DFT results

Formula & Space group & Theory & Result \\
\hline
Ir$_{11}$V$_{3}$ & Cmmm, orthorhombic & GGA-PBE & conventional cell volume (28 atoms) 396.2 Å³ \\
GaSe$_{3}$Y$_{4}$ & Pm-3m, cubic & r²SCAN & conventional cell volume (8 atoms) 195.0 Å³ \\
Se$_{4}$SrY$_{2}$ & P2/m, monoclinic & WC & conventional cell volume (7 atoms) 204.2 Å³; volume per atom 29.17 Å³ \\
Mg$_{3}$Rh$_{2}$Zn$_{4}$ & C2/m, monoclinic & GGA-PBEsol & conventional cell volume 264.7 Å³; number of atoms in the cell 18 \\
C$_{2}$N$_{2}$TaZr$_{3}$ & R-3m, rhombohedral & SCAN+rVV10 & conventional cell volume (hexagonal axes, 24 atoms) 286.7 Å³ \\
2H-tantalum disulfide & P6$_{3}$/mmc, hexagonal & r²SCAN+D3(BJ) & conventional cell volume (6 atoms) 115.5 Å³ \\
Al$_{3}$Ga$_{5}$Se$_{8}$ & P3m1, trigonal & PET-OMat-S+D3(BJ) (machine-learned potential) & conventional cell volume 391.6 Å³; number of formula units Z 1; volume per atom 24.48 Å³ \\
InNO$_{4}$Sr & P2$_{1}$/c, monoclinic & r²SCAN & conventional cell volume 406.8 Å³; number of atoms in the cell 28 \\
HfMn2P2 & I4/mmm & optPBE-vdW & conventional cell volume (10 atoms) 132.7 Å³; volume per atom 13.27 Å³ \\
CuInSb & F-43m, cubic & GGA-PBEsol & conventional cell volume (Z = 4) 258.8 Å³ \\
Ni (nickel) & - & GGA-PBEsol & conventional cell volume 41.63 Å³; number of atoms in the cell 4 \\
HfO$_{6}$ReSr$_{2}$ & P2$_{1}$/c, monoclinic & r²SCAN & conventional cell volume (20 atoms) 261.0 Å³ \\
CaRb$_{2}$S$_{2}$Se$_{2}$Zn$_{2}$ & Cm, monoclinic & HSE06 & conventional cell volume 488.3 Å³; number of atoms in the cell 18 \\
SrCaZnAs2 & Cmc21 & PET-OMAD-S (machine-learned potential) & conventional cell volume 486.5 Å³; number of formula units Z 4; volume per atom 24.32 Å³ \\
Fe$_{2}$MgSc$_{3}$ & P4/mmm, tetragonal & GGA-PBEsol & conventional cell volume 103.9 Å³; number of atoms in the cell 6 \\
HfWC2 & Pmm2 & revTPSS & conventional cell volume 45.93 Å³; number of atoms in the cell 4 \\
Cs$_{2}$GeS$_{3}$ & C2/m, monoclinic & PET-MAD-S 1.6 (machine-learned potential) & conventional cell volume (Z = 4) 829.6 Å³; volume per atom 34.57 Å³ \\
AlY$_{2}$Zn$_{2}$ & P4/mbm, tetragonal & r²SCAN+rVV10 & conventional cell volume 214.1 Å³; number of atoms in the cell 10 \\
MoMn2Al & Fm-3m & PET-OMat-S (machine-learned potential) & conventional cell volume 205.3 Å³; number of atoms in the cell 16 \\
CdHgSe$_{2}$ & P3m1, trigonal & GGA-PBEsol & conventional cell volume 114.0 Å³; number of formula units Z 1 \\
NPdTi$_{2}$ & R-3m, rhombohedral & r²SCAN+D3(BJ) & conventional cell volume (hexagonal axes, 12 atoms) 149.7 Å³ \\
Mg$_{3}$O$_{6}$W & R-3, rhombohedral & PET-MAD-S 1.6+D3(BJ) (machine-learned potential) & conventional cell volume (hexagonal axes, 60 atoms) 645.2 Å³ \\
BF$_{3}$Gd$_{2}$O$_{3}$ & P2$_{1}$/c, monoclinic & r²SCAN & conventional cell volume 851.0 Å³; number of atoms in the cell 72 \\
Al$_{5}$RuTi & P4/mmm, tetragonal & GGA-PBEsol & conventional cell volume 111.5 Å³; number of atoms in the cell 7 \\
SrZrO3 & R-3 & GGA-PBEsol & conventional cell volume (hexagonal axes) 441.4 Å³; number of atoms in the cell 30 \\
Hf$_{4}$P$_{5}$ & I4/m, tetragonal & MS-B86bl & conventional cell volume (Z = 2) 349.4 Å³ \\
Te2O3F2 & P-1 & HSE06+D3(BJ) & conventional cell volume 199.9 Å³; number of atoms in the cell 14; volume per atom 14.28 Å³ \\
Cd$_{2}$Se$_{5}$Zn$_{3}$ & R3m, rhombohedral & Stillinger-Weber (force field) & conventional cell volume (hexagonal axes) 738.3 Å³; number of atoms in the cell 30 \\
CdPbTe$_{2}$ & R-3m, rhombohedral & GGA-PBE & conventional cell volume (hexagonal axes) 383.5 Å³; number of atoms in the cell 12 \\
Pb4Sn4Se2Te3S3 & C2/m & PET-OMAD-S (machine-learned potential) & conventional cell volume 902.9 Å³; number of formula units Z 2 \\
AlCr$_{2}$SnTi$_{4}$ & P-4m2, tetragonal & r²SCAN & conventional cell volume (Z = 1) 133.2 Å³ \\
Al4PAsBiSb & Pm & GGA-PBEsol & conventional cell volume 413.8 Å³; number of formula units Z 2; volume per atom 25.86 Å³ \\